Calculated properties

rubidium magnesium palladium chloride RbMgPdCl₆ (C2, monoclinic) by r2SCAN+rVV10 -> electron density of states mass 6.6 m_e, effective density of conduction states at 300 K 4.3e+20 per cm³, distance to the next conduction band of its spin 4.41 eV, distance to the conduction bottom of the other spin 0.18 eV, hole mass 11 m_e, hole density of states mass 7.0 m_e
Ca-Pt-Au-Sn compound Ca₂Pt₃AuSn₄ (P-4m2, tetragonal) by r2SCAN -> mean Bader charge (Ca) 1.47 e, mean Bader charge (Pt) -1.38 e, mean Bader charge (Au) -0.88 e, mean Bader charge (Sn) 0.52 e
La₂O₃(0001) (P-3m1) on a CaGeN₂(110) (I-42d) substrate by r2SCAN+rVV10 -> work of separation 1.57 J/m², shortest distance across 1.86 Å, interface dipole -0.05 eV
Ba₅Sb₂Te (Cmcm, orthorhombic) by r2SCAN+rVV10 -> shear modulus 15 GPa, Young's modulus 39 GPa
potassium cadmium neptunium sulfide K₂CdNpS₄ (P2/m, monoclinic) by r2SCAN+rVV10 -> net magnetic moment 0.0 μB/atom
germanium diselenide (Ibam, orthorhombic) by HSE06 + spin-orbit coupling -> undoped conductivity over relaxation time (900 K) 0.00012 ×10¹⁸ per Ω m s
BeSe (P4/nmm) by r2SCAN+rVV10 -> nearest neighbours (Be–Se) 2.25 Å
CdI2-type zirconium ditelluride by r2SCAN+D4 -> exfoliation energy 16.1 meV/Å², exfoliation energy without the dispersion term 6.01 meV/Å²
Ti-In compound Ti₂In (Cmcm, orthorhombic) by HSE06 -> density of states within about 0.2 eV of the Fermi level 0.508 states/eV per atom
magnesium palladium silicide MgPd₂Si (Pnma, orthorhombic) by r2SCAN -> resistivity times mean free path along worst axis 17.0 ×10⁻¹⁶ Ω m²
In2CrSnCl6 (P-1) by r2SCAN+U+rVV10 shifted to the HSE06 gap -> refractive index at long wavelengths 2.07, electronic permittivity 4.29, refractive index at 589 nm 2.16, birefringence at long wavelengths 0.040, birefringence at 589 nm 0.051, onset of direct absorption at 1 per μm 2.65 eV
Y₆BiP₃Se₂ (C2/m, monoclinic) by r2SCAN -> plasma frequency 3.73 eV, rms Fermi velocity 6.49 ×10⁵ m/s, resistivity times mean free path 24.1 ×10⁻¹⁶ Ω m², lowest plasma frequency 3.21 eV, highest plasma frequency 4.00 eV, resistivity times mean free path along best axis 20.6 ×10⁻¹⁶ Ω m²